rhombohedral Li2CoFeO4 (#166) was studied in r²SCAN+U, where its formation energy per atom equals -1.79 eV atom⁻¹.
Within r²SCAN+rVV10, rhombohedral PbHfO3 (#161) is found to have an elastic shear modulus of 64 GPa and a modulus of elasticity of 163 GPa.
orthorhombic Re6Mn23 (#42) was studied in r2SCAN meta-GGA, where its ρ_calc equals 10.11 g/cm³, its energy above the convex hull of competing phases equals 45 meV per atom, its cohesive energy (E_coh) equals 4.09 eV atom⁻¹ and its Fermi-level density of states equals 0.69 per eV per atom.
Within r²SCAN+rVV10, Al3Sc(111) on KCl(001) (rock salt structure) is found to have an equilibrium interfacial distance d0 of 2.75 angstrom.
Within r²SCAN+rVV10, Pd(111) on top of CoSi2(111) (fluorite structure) (remark: this method failed its lab check) is found to have a work of separation of 4.20 J/m2, a work of adhesion Wad (at most 2γ_metal) of 3.78 J/m2 and a wetting angle of 0 °.
Within r2SCAN meta-GGA, rhombohedral Ag3Bi3NpS8 (#166) is found to have an energy above the convex hull of 8 meV per atom, a cohesive energy (E_coh) of 3.52 eV atom⁻¹ and a ρ_calc of 6.80 g/cm³.
tetragonal LaAu2Ge2 (#139) was studied in MACE-MPA-0 (machine-learned potential), where its mean atomic volume equals 21.4 Å³ per atom.
delafossite SmCuO2(01-15) surface (a half-occupied layer of Cu termination above SmO2, from the bulk band edges) was studied in r2SCAN meta-GGA (remark: 4f levels left out), where its valence band maximum below the vacuum level equals 4.46 eV.
K5Sb2As2 (C2/m) was studied in r²SCAN+rVV10, where its electronic density of states N(EF) with SO coupling equals 0.18 per eV per atom.
Within HSE06 hybrid DFT, Ba2AlAsSe5 (Pnma) is found to have a calculated E_gap of 2.90 eV.
monoclinic Ti5Ta2Nb4 (#12) was studied in r2SCAN meta-GGA, where its partial DOS of Ti 3d states at EF per eV and Ti atom equals 1.40, its partial DOS of Ta 5d states at EF per eV and Ta atom equals 1.02 and its partial DOS of Nb 4d states at EF per eV and Nb atom equals 1.13.
TiCoBi (F-43m) was studied in r2SCAN meta-GGA, where its energy above the convex hull equals 1 meV per atom, its cohesive energy (E_coh) equals 4.17 eV atom⁻¹, its ρ_calc equals 9.77 g/cm³ and its formation energy per atom including spin-orbit coupling equals -0.224 eV atom⁻¹.
rhombohedral BiCl3 (#160) was studied in HSE06 hybrid DFT, where its calculated E_gap equals 4.62 eV.
Within r2SCAN meta-GGA, orthorhombic Ag3PS4 (#31) is found to have an electron effective mass along a of 0.23 m_0, an electron mass parallel to the b-axis of 0.25 m_0 and an effective electron mass in the c direction of 0.30 m_0.
hexagonal Na2Cd2OTe2 (#194) was studied in r2SCAN meta-GGA, where its ρ_calc equals 4.87 g/cm³, its energy above the convex hull of competing phases equals 41 meV per atom and its cohesive energy (E_coh) equals 2.63 eV atom⁻¹.
tetragonal ScMgRh4Ga2 (#123) was studied in r2SCAN meta-GGA, where its real part of the dielectric constant at a wavelength of 633 nm equals 4.0 and its imaginary dielectric function ε2(633 nm) equals 20.
Within r2SCAN meta-GGA, AgInTiS3 (Cmcm) is found to have an energy above the convex hull of 97 meV per atom, a cohesive energy (E_coh) of 4.04 eV atom⁻¹ and a ρ_calc of 4.70 g/cm³.
Within r2SCAN meta-GGA, MnGaAl3 (Imma) is found to have an elastic shear modulus of 50 GPa and a modulus of elasticity of 126 GPa.
Within HISS, YRe2Ga2C (P4/mmm) (on the lattice of YMn2Ga2C) is found to have a frequency of the lowest Γ-point optical mode (negative values denote imaginary frequencies) of 71.62 1/cm.
Within r²SCAN+U, monoclinic Ni2V2O7 (#12) is found to have a max. atomic-sphere spin moment ms of 1.70 Bohr magnetons.
trigonal Sr3SSe2 (#164) (uniaxial [1-100] strain of -0.5%) was studied in HISS, where its frequency of the lowest Γ-point optical mode (negative values denote imaginary frequencies) equals 79.99 1/cm.
N on Sb's site in PtSiSb (Pbca) was studied in r²SCAN with HSE06 band edges (remark: further charges may be stable), where its number of unpaired electrons in the -1 charge state equals 1.
orthorhombic RaAl2S4 (#66) was studied in r2SCAN meta-GGA, where its r2SCAN gap without SOC equals 4.28 eV.
Within r2SCAN meta-GGA, YSc2Al9 (P4/mmm) (remark: metallic, and in good metals electrons carry most of the heat) is found to have a B/G ratio of 1.17, a longitudinal acoustic velocity of 7.63 km/s, a sound velocity vT (shear mode) of 4.82 km/s, a Debye sound velocity vD of 5.30 km/s, a Debye characteristic temperature of 605 K and a minimum lattice thermal conductivity κ_min of 1.4 W/mK.